DFT results

We ran r²SCAN+rVV10 on Ba2HOBr (P3m1) (at 300 K) and found that its κL along a in a single 100 nm grain is 3.5 W/mK, its phonon thermal conductivity in the b direction inside one 100 nm grain is 3.5 W/mK and its phonon thermal conductivity in the c direction inside one 100 nm grain is 2.4 W/mK.

We ran r²SCAN+U on Ba3NiNb2O9 (P-3m1) (at 300 K) and found that its κL along a in a single 100 nm grain is 3.8 W/mK, its phonon thermal conductivity in the b direction inside one 100 nm grain is 3.8 W/mK and its phonon thermal conductivity in the c direction inside one 100 nm grain is 3.2 W/mK.